Computed values

r²SCAN with HSE06 band edges gives In on Zn's site in beta-Zn2P2O7 (space group C2/m) a 0–0 transition energy for hole capture starting from charge state -1 of 4.47 eV, an E_rel (h⁺ capture at q = -1) of 1.64 eV, an average vibrational quantum for hole capture by a center of charge -1 of 57 meV, a classical NMP hole-capture barrier (initial charge state -1) of 1.21 eV, a peak emission energy Eem for hole capture at charge -1 (if radiative) of 2.83 eV and a FWHM at room temperature of the luminescence from hole capture by a centre of charge -1 of 0.80 eV.
r²SCAN with HSE06 band edges gives yttrium-site samarium (Sm(Y)) in YAl3N4 (space group Cm) a zero-phonon energy for electron capture at a centre of charge +1 of 3.34 eV, a Franck-Condon shift dFC for capture of an electron by a center of charge +1 of 0.74 eV, an average phonon energy for electron capture in charge state +1 of 66 meV, a lower bound on the electron–phonon coupling strength (Huang–Rhys S) for electron capture at defect charge +1 of 11.1, a classical electron capture barrier for charge state +1 of 2.31 eV and an emission peak energy for radiative electron capture in charge state +1 of 2.61 eV.
r²SCAN+rVV10 with HSE06 band edges predicts that a selenium-on-zinc antisite defect (Se(Zn)) in ordered Hg0.5Zn0.5Se (space group Pna2_1) has a zero-phonon energy for electron capture at a centre of charge +1 of 0.72 eV, a Franck-Condon shift dFC for capture of an electron by a center of charge +1 of 0.54 eV, an average phonon energy for electron capture in charge state +1 of 16 meV and a classical electron capture barrier for charge state +1 of 0.02 eV.
r²SCAN with HSE06 band edges predicts that an arsenic-on-nitrogen antisite defect (As(N)) in Mg2AsN3 (space group Cmc2_1) (site 8b at 0.15 0.19 0.41) (remark: further charges may be stable) has a zero-phonon energy for electron capture at a centre of charge +1 of 2.97 eV, a Franck-Condon shift dFC for capture of an electron by a center of charge +1 of 0.54 eV, an average phonon energy for electron capture in charge state +1 of 62 meV, a lower bound on the electron–phonon coupling strength (Huang–Rhys S) for electron capture at defect charge +1 of 8.7, a classical electron capture barrier for charge state +1 of 2.72 eV and an emission peak energy for radiative electron capture in charge state +1 of 2.43 eV.
r²SCAN with HSE06 band edges predicts that indium-site manganese (Mn(In)) in Sr2In2O5 (space group C2/m) (remark: further charges may be stable) has a 0–0 transition energy for hole capture starting from charge state 0 of 1.80 eV and a classical NMP hole-capture barrier (initial charge state 0) of 0.07 eV.
r²SCAN with HSE06 band edges predicts that tungsten-site niobium (Nb(W)) in W2O3(PO4)2 (space group Pnma) (site 4c at 0.2 0.25 0.6) has a zero-phonon energy for electron capture at a centre of charge 0 of 2.45 eV, a Franck-Condon shift dFC for capture of an electron by a center of charge 0 of 1.57 eV, an average phonon energy for electron capture in charge state 0 of 79 meV, a lower bound on the electron–phonon coupling strength (Huang–Rhys S) for electron capture at defect charge 0 of 19.9 and a classical electron capture barrier for charge state 0 of 0.12 eV.
r²SCAN with HSE06 band edges predicts that a vacant indium site (Va(In)) in InNbO4 (space group C2/m) (remark: further charges may be stable) has a zero-phonon energy for electron capture at a centre of charge +1 of 3.14 eV, a Franck-Condon shift dFC for capture of an electron by a center of charge +1 of 1.29 eV, an average phonon energy for electron capture in charge state +1 of 89 meV, a lower bound on the electron–phonon coupling strength (Huang–Rhys S) for electron capture at defect charge +1 of 14.5 and an emission peak energy for radiative electron capture in charge state +1 of 1.85 eV.
r²SCAN with HSE06 band edges gives Li on Ca's site in SrCa5S6 (space group C2/m) (site 4g at 0 0.33 0) a zero-phonon energy for electron capture at a centre of charge 0 of 2.96 eV, a Franck-Condon shift dFC for capture of an electron by a center of charge 0 of 0.51 eV, an average phonon energy for electron capture in charge state 0 of 31 meV, a lower bound on the electron–phonon coupling strength (Huang–Rhys S) for electron capture at defect charge 0 of 16.5, a classical electron capture barrier for charge state 0 of 2.95 eV and an emission peak energy for radiative electron capture in charge state 0 of 2.45 eV.